Computed values

Mn1 P1 Pt1 (F-43m) was studied in DFT (r2SCAN) (remark: another spin order may be lower), where its magnetic moment equals 4.05 μB/formula unit.
Cl3 I3 Ti2 (Cm) was studied in r2SCAN+U (remark: the magnetic order is undecided), where its net moment equals 2.0 μB per formula unit.
ScRh3 (Pm-3m) was studied in r2SCAN+rVV10, where its total magnetic moment equals 0.00 μB/formula unit.
Mn2 Ni1 Zn1 (Fm-3m) was studied in DFT (r2SCAN), where its total magnetic moment equals 8.21 μB/formula unit.